Computed values

Pt2CuZn (space group Cmmm) | PBEsol | unit cell volume (Z = 2) 108.6 Å³
Fr2Cd2O3 (space group C2/m, #12) | r²SCAN | unit cell volume (Z = 2) 316.4 Å³
Pt15Sc16GeO56 (space group R-3m, #166) | r²SCAN | unit cell volume (hexagonal axes) 2864 Å³ | number of formula units Z 3
Ca3Au2Zn2Sb4 (space group P-3m1, #164) | PET-MAD-S 1.6 (machine-learned potential) | unit cell volume (Z = 1) 284.7 Å³ | volume per atom 25.89 Å³